At the r²SCAN level, ζ-Cu₁₀Sn₃ (P6₃/m, hexagonal) shows a magnetic moment of 0.00 μB/formula unit.
According to r²SCAN+rVV10, LiAg₃Si₂O₆ (C2/m, monoclinic) has a net moment of 0.00 μB/formula unit.
According to r²SCAN+U, NaCuV2Cl6 (R3) has a net magnetic moment of 0.00 μB/formula unit.
According to BEEF-vdW, CeRh3 (Pm-3m) has a total magnetic moment per formula unit of 0.00 μB.
According to r²SCAN+U, Ba₂CoO₄ (P2₁/c, monoclinic) has a total magnetic moment of 0.00 μB/formula unit.
At the r²SCAN+rVV10 level, Ra₂Ba₂P₂O (I4/mmm, tetragonal) shows a magnetic moment of 0.00 μB/formula unit.
According to r²SCAN, Ba₄Nb₁₄O₂₃ (Cmmm, orthorhombic) has a total spin moment of 0.00 μB/formula unit.
According to r²SCAN, Zr3GeO8 (I-42m) has a magnetic moment of 0.00 μB/formula unit.
At the r²SCAN level, GaAlO₃ (R3m, rhombohedral) shows a net magnetic moment of 0.00 μB per formula unit.
According to r²SCAN, Mn4PbAs2 (R-3m) has a magnetic moment of 0.00 μB per formula unit.
At the LAK level, Co₂RuSi (Fm3̄m, cubic) (remark: another spin order may be lower) shows a net magnetic moment of 5.50 μB per formula unit.
According to r²SCAN, SrRuO₃ (I4/mcm, tetragonal) has a net magnetic moment of 2.01 μB/formula unit.
According to r²SCAN, NaNO₃ (P1̄, triclinic) has a magnetic moment of 0.00 μB per formula unit.
At the r²SCAN level, kyawthuite (BiSbO₄) (C2/c, monoclinic) shows a net magnetic moment of 0.00 μB/formula unit.
According to PBEsol+SOC, Cu₃In₂FeS₆ (C2, monoclinic) (remark: not the ground state) has a total magnetic moment per formula unit of 4.14 μB.
According to r²SCAN, Rb₂KAuO₂ (Pnnm, orthorhombic) has a net moment of 0.00 μB/formula unit.
According to r²SCAN, LaPdSn₂ (Cmcm, orthorhombic) has a net magnetic moment of 0.00 μB per formula unit.
According to PBEsol, CoBe₃ (Pm3̄m, cubic) has a net magnetic moment of 0.00 μB/formula unit.
At the r²SCAN level, Bi₂MgHfO₆ (R3, rhombohedral) shows a net moment of 0.00 μB/formula unit.
At the PBE level, MnFe2Ni (P4mm) (remark: another spin order may be lower) shows a magnetic moment of 3.38 μB/formula unit.
At the PBE+U level, CaPbCrNbO6 (F-43m) (remark: another spin order may be lower) shows a magnetic moment of 3.0 μB/formula unit.
At the r²SCAN+rVV10 level, CsCl-type RuSi (Pm-3m) shows a total spin moment of 0.00 μB per formula unit.
According to r²SCAN, CsCaCoH₆ (F4̄3m, cubic) has a magnetic moment of 0.00 μB/formula unit.
At the r²SCAN level, MgMn₂Ni₉ (P4/mmm, tetragonal) shows a total magnetic moment per formula unit of 11.92 μB.